Simulation summary

* monoclinic HfO2 (P2_1/c), Lu-on-Hf substitution (Lu_Hf): HSE06 (remark: shallow levels aren't counted) max. stable charge state 1 e, lower limit of the stable charge-state range -1 e